BiSbSeTe2, atomically thin sheet | PET-OMAD-S (machine-learned potential) | average in-plane Young's modulus of the sheet: 43.12 N/m